According to r2SCAN+rVV10, Cs<sub>2</sub>HgSiTe<sub>4</sub> in I-42m, #121 has a maximum acousto-optic figure of merit M<sub>2</sub> for longitudinal waves of 203.90 10⁻¹⁵ s³/kg, a maximum n⁷p²/(ρv) for Brillouin scattering of 1997.9 10⁻⁹ m² s/kg, a pressure coefficient of the mean refractive index of 66.55 10⁻³ per GPa and a largest stress-optical coefficient of 102.85 per TPa.
At the r2SCAN+rVV10 level, a film of P3<sub>1</sub>21 BaZnO<sub>2</sub>(10-10) on Pnma SrGd<sub>2</sub>O<sub>4</sub>(100) shows an interfacial work of separation of 1.49 J/m², a shortest film–substrate distance of 1.93 Å and an interface dipole of 1.74 eV.